Ba₂CO₄ in Pnma, No. 62 | DD-r²SCANH with spin-orbit coupling | bandgap difference (lowest direct − fundamental, DD-r2SCANH): 0.02 eV